Within Boltzmann equation in the hybrid HSE06, Sr2Ag2NiO2Se2 (No. 139) (temperature: 300) (remark: without scattering by spins) is found to have an orientationally averaged κ_ph at room temperature from the BTE with HSE06 force constants of 1.22 W m⁻¹ K⁻¹, a HSE06-BTE phonon thermal conductivity at room temperature, minimised over all directions of 0.50 W m⁻¹ K⁻¹ and a κ_ph anisotropy ratio (max/min, 300 K, HSE06-BTE) of 3.16. Within Boltzmann equation in the hybrid HSE06, TlYSe2 (No. 166) (temperature: 300) is found to have an orientationally averaged κ_ph at room temperature from the BTE with HSE06 force constants of 1.19 W m⁻¹ K⁻¹, a HSE06-BTE phonon thermal conductivity at room temperature, minimised over all directions of 0.76 W m⁻¹ K⁻¹, a κ_ph anisotropy ratio (max/min, 300 K, HSE06-BTE) of 1.85, a HSE06-BTE average phonon linewidth normalized by frequency at room temperature of 5.10 % and an off-diagonal share of the lattice thermal conductivity at room temperature in an HSE06 BTE calculation of 6.34 %.